Computed values

SrY2O4 [Fd-3m], Y vacancy, in the growth that favours it most | r2SCAN with HSE06 band edges | formation energy E_f of the defect with charge +1 for a Fermi level at the top of the valence band: 5.06 eV | formation energy E_f of the defect with charge 0 for a Fermi level at the top of the valence band: 6.01 eV | formation energy E_f of the defect with charge -2 for a Fermi level at the top of the valence band: 8.13 eV | formation energy E_f of the defect with charge -3 for a Fermi level at the top of the valence band: 10.01 eV
amorphous zinc aluminum tungsten magnesium oxide (Zn₀.₆₃Al₀.₂₂W₀.₁Mg₀.₀₅O₁.₃₁) | r2SCAN+rVV10 (remark: a learned potential made the glass) | constant-volume specific heat (harmonic approximation, 100 K): 0.217 J g⁻¹ K⁻¹ | constant-volume specific heat (harmonic approximation, 150 K): 0.314 J g⁻¹ K⁻¹ | constant-volume specific heat (harmonic approximation, 200 K): 0.391 J g⁻¹ K⁻¹ | constant-volume specific heat (harmonic approximation, 250 K): 0.449 J g⁻¹ K⁻¹ | constant-volume specific heat (harmonic approximation, 300 K): 0.492 J g⁻¹ K⁻¹ | constant-volume specific heat (harmonic approximation, 400 K): 0.549 J g⁻¹ K⁻¹
C32H34Cl4O6W2 [P-1] | r2SCAN+rVV10 | avg. Bader vol. (W): 12.9 Å³ | avg. Bader vol. (H): 6.6 Å³ | avg. Bader vol. (C): 10.2 Å³ | avg. Bader vol. (O): 19.5 Å³ | avg. Bader vol. (Cl): 33.3 Å³
Hf3Co3Ni3In2Ga [Imm2] | DFT-PBEsol | volume per atom: 14 Å³/atom
FeRuRh₆ [P4/mmm, tetragonal] | DFT-r2SCAN | Fe 3d contribution to N(E_F) in states per eV per Fe atom: 0.48 | Ru 4d contribution to N(E_F) in states per eV per Ru atom: 1.24 | Rh 4d contribution to N(E_F) in states per eV per Rh atom: 0.74
In₄BiTe₂ [I4₁/amd, tetragonal] | r2SCAN+rVV10 | optical dielectric constant (real part, 633 nm): 0.76 | imaginary part of the dielectric function at 633 nm: 23
MgMnGe [P4/nmm], (001) surface | DFT-r2SCAN | surface energy per unit area: 0.8 J/m²
Cu₃NbTe₂Se₂ [Cmm2, orthorhombic] | r2SCAN and r2SCAN+rVV10 | electronic contribution to the dielectric constant: 8.32 | ionic permittivity: 0.31 | index of refraction: 2.88 | Δn: 0.132 | sub-bandgap reflectance: 0.235 | α_el: 32.4 Å³ per formula unit
YAgAl₄Ge₂ [R3̄m, rhombohedral], (112̄0) surface, 10.5 Å thick film | HISS | calculated E_g: 0.0 eV
Sn₂Te₅ [C2/m, monoclinic] | DFT-r2SCAN | volume per atom: 34 Å³/atom
Cs₂MoSCl₅ [I4mm, tetragonal] | r2SCAN+U+rVV10 | separation of the two highest valence bands in the VBM spin channel: 0.03 eV
Fm3̄m ScSb(100)/Pbcn AlTaO₄(010) junction | r2SCAN+rVV10 (remark: this method failed a lab check: work of separation) | work of separation W_sep: 0.616 J/m²
amorphous Ge21Sn15Se64 | r2SCAN+rVV10 (remark: a learned potential made the glass; this method failed its lab check; its conductivities tend to be low) | κ_AF(600 K): 0.156 W/mK
RbUCl5 [C2/c] | DFT-HSE06 | calculated smallest valence-to-conduction band separation at the same k-point: 3.38 eV
Ti₃Sb [Pm3̄n, cubic], antimony-site gallium (Ga_Sb), 25% Ga substitution | DFT (LDA) | D(E) averaged from about 0.4 eV below to about 0.4 eV above E_F: 1.515 states/eV per atom
BaY₂In₃ [P4/mmm, tetragonal] | DFT-r2SCAN | volume per atom: 30 Å³/atom
CaFe₂Ti₂(PO₄)₆ [R3, rhombohedral] | DFT-r2SCAN | net magnetic moment μ: 0.2 μB/atom
C₁₅H₁₃BrO₃S [P2₁, monoclinic] | DFT-HSE06 | calculated E_g: 2.5 eV
ThFe₂B₂ [Cmmm, orthorhombic] | DFT-r2SCAN | shear modulus: 81 GPa | modulus of elasticity: 202 GPa
CeEuAl₂O₆ [Imm2, orthorhombic] | DFT-r2SCAN | magnetization: 0.64 T | spin polarization of the density of states at the Fermi level: -10 %
Hf₃Cr₂C₂N₃ [R3m, rhombohedral], nitrogen-site sulfur (S_N) (site 1 of 3), 1 of 12 replaced | DFT-r2SCAN | D(E) averaged from about 0.4 eV below to about 0.4 eV above E_F: 0.342 states/eV per atom | spin polarisation in the vicinity of the Fermi level: 22.76 % | largest single-site spin moment (m_max): 2.484 μ_B
ordered AgAlSe₁.₅S₀.₅ [C2, monoclinic], interstitial hydrogen atom (Hᵢ) | r2SCAN with HSE06 band edges | (−/+) CTL above the VBM: 1.52 eV | (−/+) CTL below the CBM: 0.98 eV
ZrCuP [I4/mmm, tetragonal] | DFT-r2SCAN | avg. Bader vol. (Zr): 13.8 Å³ | avg. Bader vol. (Cu): 12.0 Å³ | avg. Bader vol. (P): 19.4 Å³
CuP₂O₆ [C2/c, monoclinic], T/K = 300 | DFT-r2SCAN | v_median of heat carriers along the axis of largest κ: 1.6 km/s
BaMgO₂ [P3₁21, trigonal], T/K = 300 | DFT-r2SCAN | κ_L: 4.3 W/mK | κ_L (isotopically pure): 4.3 W/mK | phonon thermal conductivity for a grain size of 100 nm: 2.6 W/mK | lattice thermal diffusivity α_L: 2.1 mm²/s | constant-volume heat capacity: 2.01 MJ/(m³ K) | heat-capacity-weighted mean anharmonic linewidth relative to frequency (%): 2.3
Ba₂Eu(AsO₄)₂ [R3̄m, rhombohedral] | DFT-r2SCAN | net magnetic moment μ: 0.5 μB/atom
MgRhZn [P-62m] | BLYP | enthalpy of formation: -0.5 eV atom⁻¹
Ba₂MgBiSb [Cmc2₁, orthorhombic] | r2SCAN+rVV10 | square root of the a-axis mean-square displacement of Ba at 298 K: 0.113 angstrom | rms displacement u_rms of Ba along [010] at T = 298 K: 0.126 angstrom | rms vibrational amplitude of barium in the c direction at 298 K: 0.137 angstrom | square root of the a-axis mean-square displacement of Mg at 298 K: 0.110 angstrom | rms displacement u_rms of Mg along [010] at T = 298 K: 0.127 angstrom | rms vibrational amplitude of magnesium in the c direction at 298 K: 0.136 angstrom
La2CuAuZn4SnGe [Amm2] | PET-OMAD-S (machine-learned potential) | volume per atom: 20 Å³/atom
La₂RhPt₃Sb₄ [P4̄m2, tetragonal] | DFT-r2SCAN | optical dielectric constant (real part, 633 nm): 1.6 | imaginary part of the dielectric function at 633 nm: 17
Ba2LaF6 [Immm], at 300 K | DFT-r2SCAN | lattice thermal conductivity κ_L in the a direction: 3.0 W/mK | κ_L along b: 2.9 W/mK | lattice thermal conductivity along the c axis: 3.1 W/mK
TiMo₂B₂ [P4/mbm, tetragonal] | DFT-r2SCAN | bulk modulus B: 280 GPa